Calculations on TlICl (I4/mmm) with r2SCAN shifted to the HSE06 gap + SOC yield an ordinary-ray index of refraction at a wavelength of 589 nm of 2.10 and a refractive index along the c axis at 589 nm of 3.22.

With r2SCAN+rVV10 shifted to the HSE06 gap, we obtain for tetragonal Ca2KRbAs2 (P4mm, no. 99) an ordinary-ray index of refraction at a wavelength of 589 nm of 2.70 and a refractive index along the c axis at 589 nm of 2.67.

With r2SCAN+rVV10 shifted to the HSE06 gap, we obtain for rhombohedral ZnSrAsI (R-3m, no. 166) an ordinary-ray index of refraction at a wavelength of 589 nm of 3.11 and a refractive index along the c axis at 589 nm of 2.70.

Calculations on CsUS3 (P63/mmc) with r2SCAN+rVV10 shifted to the HSE06 gap yield an ordinary-ray index of refraction at a wavelength of 589 nm of 2.33 and a refractive index along the c axis at 589 nm of 3.08.

Calculations on tetragonal AgRbH2 (I-42d, no. 122) with r2SCAN shifted to the HSE06 gap yield an ordinary-ray index of refraction at a wavelength of 589 nm of 2.18 and a refractive index along the c axis at 589 nm of 2.17.

With r2SCAN shifted to the HSE06 gap, we obtain for BaMgF4 (Cmc21) a refractive index na at 589 nm of 1.49, a refractive index at 589 nm for light polarized along b of 1.48 and a refractive index along the c axis at 589 nm of 1.49. In experiments on it, the refractive index is 1.4674 (single crystal, greatest principal value) and the refractive index is 1.4604 (at 1064 nm, along c).

Calculations on monoclinic NpBaNa2Br8 (P2/m, no. 10) with r2SCAN+rVV10 shifted to the HSE06 gap yield a refractive index at 589 nm for light polarized along b of 1.88, a n(589 nm) at 38° from c of 1.88 and a refractive index at 589 nm for light polarized at 39° to a of 1.91.

With r2SCAN+U shifted to the HSE06 gap, we obtain for BaNi3(P2O7)2 (P21/c) a refractive index at 589 nm for light polarized along b of 1.71, a refractive index at 589 nm for light polarized at 38° to a of 1.71 and a n(589 nm) at 15° from c of 1.73.

Calculations on orthorhombic ScSeCl (Pmmn, no. 59) with r2SCAN+rVV10 shifted to the HSE06 gap yield a refractive index na at 589 nm of 2.55, a refractive index at 589 nm for light polarized along b of 2.83 and a refractive index along the c axis at 589 nm of 2.32.

Calculations on C18H54B2P2Si4 (P-1) with r2SCAN+rVV10 shifted to the HSE06 gap yield a refractive index at 589 nm for light polarized at 40° to a of 1.65, a refractive index at 589 nm in a direction 6° from the b axis of 1.65 and a n(589 nm) at 32° from c of 1.67.

With r2SCAN shifted to the HSE06 gap, we obtain for trigonal La6Ge2RuS14 (P3, no. 143) an ordinary-ray index of refraction at a wavelength of 589 nm of 2.80 and a refractive index along the c axis at 589 nm of 2.71.

With r2SCAN+rVV10 shifted to the HSE06 gap, we obtain for Sc(SH)S (Cmc21) a refractive index na at 589 nm of 2.42, a refractive index at 589 nm for light polarized along b of 2.30 and a refractive index along the c axis at 589 nm of 2.60.

Calculations on monoclinic NaTiO5As (P2_1/c, no. 14) with r2SCAN shifted to the HSE06 gap yield a n(589 nm) for E ⊥ bc of 1.86, a refractive index at 589 nm for light polarized along b of 1.89 and a refractive index along the c axis at 589 nm of 2.10.

With r2SCAN+rVV10 shifted to the HSE06 gap, we obtain for orthorhombic C4H10ClN (Pnma, no. 62) a refractive index na at 589 nm of 1.61, a refractive index at 589 nm for light polarized along b of 1.59 and a refractive index along the c axis at 589 nm of 1.62.

Calculations on rhombohedral AlSiPo (R-3m, no. 166) with r2SCAN+rVV10 shifted to the HSE06 gap yield an ordinary-ray index of refraction at a wavelength of 589 nm of 3.65 and a refractive index along the c axis at 589 nm of 3.43.

With r2SCAN+rVV10 shifted to the HSE06 gap, we obtain for monoclinic C2H2Cu3I2N3 (P2/c, no. 13) a refractive index at 589 nm for light polarized along b of 2.10, a refractive index at 589 nm for light polarized at 33° to a of 2.15 and a n(589 nm) at 49° from c of 2.24.

With r2SCAN+U shifted to the HSE06 gap, we obtain for Ba3NiSb2O9 (P63/mmc) an ordinary-ray index of refraction at a wavelength of 589 nm of 1.99 and a refractive index along the c axis at 589 nm of 2.00.

Calculations on tetragonal RhBa2H5 (I4mm, no. 107) with r2SCAN shifted to the HSE06 gap yield an ordinary-ray index of refraction at a wavelength of 589 nm of 1.91 and a refractive index along the c axis at 589 nm of 2.33.

With r2SCAN+rVV10 shifted to the HSE06 gap, we obtain for triclinic OsAg2KCl8 (P-1, no. 2) a refractive index at 589 nm in a direction 33° from the b axis of 1.35, a n(589 nm) at 33° from c of 1.87 and a refractive index at 589 nm for light polarized at 10° to a of 2.09.

With r2SCAN shifted to the HSE06 gap, we obtain for rhombohedral HfZnN2 (R-3m, no. 166) an ordinary-ray index of refraction at a wavelength of 589 nm of 2.69 and a refractive index along the c axis at 589 nm of 2.78.

Calculations on tetragonal Zr2EuRaO6 (P4/mmm, no. 123) with r2SCAN shifted to the HSE06 gap yield an ordinary-ray index of refraction at a wavelength of 589 nm of 2.15 and a refractive index along the c axis at 589 nm of 2.13.

With r2SCAN+rVV10 shifted to the HSE06 gap, we obtain for Rb2NbNiS4 (Fddd) a refractive index na at 589 nm of 2.39, a refractive index at 589 nm for light polarized along b of 2.11 and a refractive index along the c axis at 589 nm of 2.04.

Calculations on In2(O2)F6 (Fmmm) with r2SCAN+rVV10 shifted to the HSE06 gap yield a refractive index na at 589 nm of 1.48, a refractive index at 589 nm for light polarized along b of 1.39 and a refractive index along the c axis at 589 nm of 1.37.

With r2SCAN shifted to the HSE06 gap, we obtain for trigonal PtTlKF6 (P-31c, no. 163) an ordinary-ray index of refraction at a wavelength of 589 nm of 1.69 and a refractive index along the c axis at 589 nm of 1.67.

With r2SCAN shifted to the HSE06 gap, we obtain for tetragonal AcSF (P4/nmm, no. 129) an ordinary-ray index of refraction at a wavelength of 589 nm of 2.26 and a refractive index along the c axis at 589 nm of 2.15.

Calculations on tetragonal VPtO4 (I4_1md, no. 109) with r2SCAN shifted to the HSE06 gap yield an ordinary-ray index of refraction at a wavelength of 589 nm of 3.19 and a refractive index along the c axis at 589 nm of 3.35.

Calculations on monoclinic NbMnLaSrO6 (Pc, no. 7) with r2SCAN+U shifted to the HSE06 gap yield a n(589 nm) at 12° from c of 2.18, a refractive index at 589 nm in a direction 3° from the b axis of 2.19 and a refractive index at 589 nm for light polarized at 23° to a of 2.20.

With r2SCAN+rVV10 shifted to the HSE06 gap, we obtain for C13H9BF2N2O (Cc) a n(589 nm) at 28° from c of 1.63, a refractive index at 589 nm for light polarized at 49° to a of 2.75 and a refractive index at 589 nm for light polarized along b of 2.83.

With r2SCAN+rVV10 shifted to the HSE06 gap, we obtain for triclinic C9H6Br2Cl2N4O2 (P-1, no. 2) a n(589 nm) at 43° from c of 1.37, a n(589 nm) at 47° from c of 2.06 and a refractive index at 589 nm for light polarized at 37° to a of 2.36.

With r2SCAN+U shifted to the HSE06 gap, we obtain for monoclinic V3LiNa4O8 (C2/m, no. 12) a refractive index along c* at a wavelength of 589 nm of 1.98, a refractive index at 589 nm in a direction 5° from the b axis of 2.30 and a refractive index at 589 nm for light polarized at 5° to a of 2.76.

Calculations on Sr4CoTaO8 (Cmmm) with r2SCAN+U shifted to the HSE06 gap yield a refractive index na at 589 nm of 2.05, a refractive index at 589 nm for light polarized along b of 2.09 and a refractive index along the c axis at 589 nm of 2.05.

With r2SCAN+U shifted to the HSE06 gap, we obtain for tetragonal AlNiTeO6 (P4_2nm, no. 102) an ordinary-ray index of refraction at a wavelength of 589 nm of 2.41 and a refractive index along the c axis at 589 nm of 2.78.